First-principles data

[r2SCAN + SOC] Bi2Se3 in C2/m (remark: The undoped crystal's own electrons and holes change the coefficient by 10 μV/K or more up to 10¹⁹ per cm³ at 600 K and up to 10²⁰ at 900 K, and the second set's often at heavier doping and lower temperature too. Those values, of which some even have their sign reversed, hang on the gap, and on giving electrons and holes the same relaxation time. r2SCAN usually makes a gap too narrow. HSE06 gives these bands a gap of 0.57 eV): intrinsic thermopower at 300 K with a scattering rate proportional to the density of states = -637 μV K⁻¹, intrinsic thermopower at 600 K with a scattering rate proportional to the density of states = -342 μV K⁻¹, intrinsic thermopower at 900 K with a scattering rate proportional to the density of states = -235 μV K⁻¹